Q: What does r2SCAN meta-GGA give for K3(B12H12)Br (R-3m)?
A: The shear modulus is 11.1 GPa, the Young's modulus is 27.6 GPa, the Poisson ratio is 0.25, the density is 1.77 g/cm³, the hydrostatic bulk modulus is 18.2 GPa and the universal anisotropy index is 0.59.

Task: estimate the r²SCAN+U+rVV10 result for FeIn2GaO6 (Pmma).
Answer: shear modulus 79 GPa and Young's modulus 208 GPa